Simulation summary

With r2SCAN+rVV10, we obtain for Bi5Pd2Ge3Sb5O30 (P312) a volume of the conventional unit cell of 576.0 Å³, a number of formula units Z of 1 and a volume per atom of 12.80 Å³. With r2SCAN, we obtain for RuCo (P3m1) (remark: doubtful) a volume of the conventional unit cell (8 atoms) of 98.33 Å³.